Simulation summary

Pt2PdAl (space group P4/mbm) | r2SCAN | distance to the convex hull 20 meV per atom | E_coh per atom 5.46 eV/atom | DOS at the Fermi level 0.71 per eV per atom | unenhanced Sommerfeld coefficient γ 6.72 mJ/(mol K²) | density ρ 14.69 g/cm3 | ΔEf with SOC -0.672 eV/atom
WMoTe2Se2 (space group P-6m2) | r²SCAN+rVV10 | heat capacity at constant volume (50 K) 39.6 J/(mol K) | heat capacity at constant volume (100 K) 91.2 J/(mol K) | heat capacity at constant volume (200 K) 129.6 J/(mol K) | heat capacity at constant volume (298 K) 140.4 J/(mol K) | heat capacity at constant volume (600 K) 147.0 J/(mol K) | heat capacity at constant volume (1000 K) 148.8 J/(mol K)
Mg2Rh4Ga3 (space group C2/m) | r2SCAN | distance to the convex hull 57 meV per atom | E_coh per atom 4.41 eV/atom | DOS at the Fermi level 0.29 per eV per atom | unenhanced Sommerfeld coefficient γ 6.12 mJ/(mol K²) | density ρ 8.40 g/cm3
o-Mo9Se11 | r2SCAN | distance to the convex hull 60 meV per atom | E_coh per atom 4.48 eV/atom | DOS at the Fermi level 0.55 per eV per atom | unenhanced Sommerfeld coefficient γ 26.0 mJ/(mol K²) | density ρ 6.45 g/cm3
Bi2CoPd3O8 (space group P-1) | r²SCAN+U | distance to the convex hull 0.0 meV per atom | DOS at the Fermi level 0.20 per eV per atom | unenhanced Sommerfeld coefficient γ 6.7 mJ/(mol K²) | density ρ 8.97 g/cm3 | ΔEf with SOC -0.994 eV/atom
SrSn2Bi2 (space group P2_1/m) | r²SCAN+rVV10 | distance to the convex hull 90 meV per atom | E_coh per atom 3.14 eV/atom | DOS at the Fermi level 0.36 per eV per atom | unenhanced Sommerfeld coefficient γ 4.25 mJ/(mol K²) | density ρ 7.84 g/cm3 | ΔEf with SOC -0.350 eV/atom
Hf3Zr3RuSb2 (space group P-62m) | PBEsol+DMFT | Sommerfeld coefficient γ 22.518 mJ/(mol K²)
CdInSbS (space group R3m) | r²SCAN+rVV10 | phonon entropy at 50 K 31.6 J/(mol K) | phonon entropy at 100 K 70.0 J/(mol K) | phonon entropy at 200 K 126.4 J/(mol K) | phonon entropy at 298 K 163.6 J/(mol K) | phonon entropy at 600 K 231.6 J/(mol K) | phonon entropy at 1000 K 282.0 J/(mol K)